DFT results

crystal	symmetry	case	functional	median free path (heat carriers) [nm]	median speed (heat carriers) [km/s]	median lifetime (heat carriers) [ps]
orthorhombic Sr₂PN₃	#64	at a temperature of 300 K	r²SCAN	65	3.3	15